Simulation summary

With r²SCAN, we obtain for La2Y3Pt2 [P-1] a unit cell volume (Z = 1) of 200.2 Å³ and a volume per atom of 28.60 Å³.
Calculations on BeAu2SiSe4 [I-42m] with PET-OMAD-S (machine-learned potential) yield a unit cell volume of 348.3 Å³, a number of atoms in the cell of 16 and a volume per atom of 21.77 Å³.
Calculations on La₃PdAg₂ [Cmmm, #65] with r²SCAN yield a conventional cell volume of 318.7 Å³, a number of atoms in the cell of 12 and a volume per atom of 26.56 Å³.
Calculations on Hf₂Ti₃NbC₂N₄ [P3̄m1, #164] with PBEsol yield a unit cell volume of 125.3 Å³ and a number of atoms in the cell of 12.
With PBEsol, we obtain for MnFe₂Pt₄Ni₅ [P4mm, #99] a cell volume V of 149.5 Å³ and a number of formula units Z of 1.
Calculations on FeCrO₃ [C2/m, #12] with r²SCAN yield a cell volume V of 213.4 Å³ and a number of atoms in the cell of 20.
With r²SCAN+U, we obtain for LiFeGa₂Mo₂O₈ [Cm, #8] a unit-cell volume of 304.1 Å³ and a number of atoms in the cell of 28.
Calculations on Ni2SnBi [P3m1] with r²SCAN yield a unit cell volume (16 atoms) of 289.2 Å³.
Calculations on TiMoN₂ [C2/m, #12] with PET-MAD-S 1.6 (machine-learned potential) yield a unit cell volume of 317.4 Å³ and a number of formula units Z of 8.
With MACE-MPA-0 (machine-learned potential), we obtain for ordered PbS₀.₅Se₀.₅ [R3̄m, #166] a unit cell volume (hexagonal axes, 12 atoms) of 344.6 Å³ and a volume per atom of 28.72 Å³.
With MACE-MPA-0 (machine-learned potential), we obtain for Ag₅SbS₄ [C2/m, #12] a volume of the conventional unit cell (Z = 2) of 412.3 Å³ and a volume per atom of 20.62 Å³.
Calculations on BiCuOSe [P4/nmm] with PBEsol yield a volume of the unit cell of 135.2 Å³ and a number of atoms in the cell of 8.
With OFR2, we obtain for TiAgAl₂ [P4mm, #99] a volume of the unit cell of 64.19 Å³ and a number of formula units Z of 1.
With r²SCAN, we obtain for Ag₅PdSn₂ [Pmm2, #25] a cell volume V (8 atoms) of 146.1 Å³ and a volume per atom of 18.27 Å³.
Calculations on MgNpO₄ [Cmmm, #65] with r²SCAN yield a conventional cell volume (Z = 2) of 148.2 Å³.
Calculations on Tl2Pb3US6 [C2/m] with r²SCAN+rVV10 yield a unit cell volume (24 atoms) of 650.6 Å³.
Calculations on KScIrO4 [I4mm] with PBEsol yield a unit cell volume of 173.3 Å³, a number of atoms in the cell of 14 and a volume per atom of 12.38 Å³.
With PET-OMat-S (machine-learned potential), we obtain for Nb [Im-3m] a cell volume of 36.58 Å³ and a number of atoms in the cell of 2.
Calculations on ZrMnSi₂ [Pmn2₁, #31] with PBEsol yield a unit cell volume (Z = 2) of 114.3 Å³.
Calculations on BeGeO₃ [Aem2, #39] with r²SCAN yield a volume of the unit cell (Z = 4) of 228.8 Å³.
With r²SCAN, we obtain for CoZn₄ [P2₁3, #198] a conventional cell volume of 262.0 Å³ and a number of atoms in the cell of 20.
Calculations on NbMn₂ [Fd3̄m, #227] with r²SCAN+rVV10 yield a unit cell volume (24 atoms) of 336.2 Å³.
Calculations on SiGe [Pmma, #51] with Tersoff (force field) yield a conventional cell volume of 85.10 Å³ and a number of formula units Z of 2.
With r²SCAN0, we obtain for Ag₂HgSnS₃Se [Cm, #8] a cell volume V (16 atoms) of 404.3 Å³.